When cubic Ga2OSc6 in Fm-3m is calculated with r2SCAN meta-GGA, the minimum optical phonon frequency ω_min at the Γ point (imaginary modes negative) is 76.56 cm⁻¹, the mean linear expansion coefficient α at 300 K is 11.78 ppm/K, the Gruneisen gamma at 300 K is 1.437, the C_P(T = 300 K) is 216.09 J/(mol K) and the entropy at 298.15 K is 282.33 J/(mol K).
We ran PET-OMAD-S (machine-learned potential) on hexagonal AsBaPd in P-6m2 and found that its minimum optical phonon frequency ω_min at the Γ point (imaginary modes negative) is 71.79 cm⁻¹, its mean linear expansion coefficient α at 300 K is 16.87 ppm/K, its in-plane (⊥ c) coefficient of linear thermal expansion at 300 K is 5.311 ppm/K, its CTE ∥ c at 300 K is 40.00 ppm/K, its Gruneisen gamma at 300 K is 1.855 and its C_P(T = 300 K) is 75.00 J/(mol K).
When tetragonal AgAs2In3Se2 in P-4m2 is calculated with r2SCAN meta-GGA, the minimum optical phonon frequency ω_min at the Γ point (imaginary modes negative) is 30.01 cm⁻¹, the mean linear expansion coefficient α at 300 K is 5.138 ppm/K, the Gruneisen gamma at 300 K is 0.587, the C_P(T = 300 K) is 191.84 J/(mol K) and the entropy at 298.15 K is 330.88 J/(mol K).
When hexagonal B6Hf2Ti in P6/mmm is calculated with PET-OMAD-S (machine-learned potential), the minimum optical phonon frequency ω_min at the Γ point (imaginary modes negative) is 175.8 cm⁻¹, the mean linear expansion coefficient α at 300 K is 5.928 ppm/K, the Gruneisen gamma at 300 K is 1.418, the C_P(T = 300 K) is 146.25 J/(mol K) and the entropy at 298.15 K is 118.80 J/(mol K).
We ran DFT (PBEsol) on cubic AlCuIrTa in F-43m and found that its minimum optical phonon frequency ω_min at the Γ point (imaginary modes negative) is 101.4 cm⁻¹, its mean linear expansion coefficient α at 300 K is 10.42 ppm/K, its Gruneisen gamma at 300 K is 2.616, its C_P(T = 300 K) is 96.00 J/(mol K) and its entropy at 298.15 K is 146.88 J/(mol K).
When tetragonal Ba2AlTaO6 (barium aluminum tantalate) in P4/mmm is calculated with DFT (PBEsol), the minimum optical phonon frequency ω_min at the Γ point (imaginary modes negative) is 106.4 cm⁻¹, the mean linear expansion coefficient α at 300 K is 8.829 ppm/K, the Gruneisen gamma at 300 K is 1.723, the C_P(T = 300 K) is 203.8 J/(mol K) and the entropy at 298.15 K is 215.6 J/(mol K).
When orthorhombic IrRh2 in Immm is calculated with DFT (PBEsol), the minimum optical phonon frequency ω_min at the Γ point (imaginary modes negative) is 145.2 cm⁻¹, the mean linear expansion coefficient α at 300 K is 6.934 ppm/K, the Gruneisen gamma at 300 K is 2.324, the C_P(T = 300 K) is 73.89 J/(mol K) and the entropy at 298.15 K is 95.79 J/(mol K).
When orthorhombic ordered Sc0.5In0.5N in Pmmm is calculated with r2SCAN meta-GGA, the minimum optical phonon frequency ω_min at the Γ point (imaginary modes negative) is 104.2 cm⁻¹, the mean linear expansion coefficient α at 300 K is 8.803 ppm/K, the Gruneisen gamma at 300 K is 1.914, the C_P(T = 300 K) is 40.54 J/(mol K) and the entropy at 298.15 K is 39.70 J/(mol K).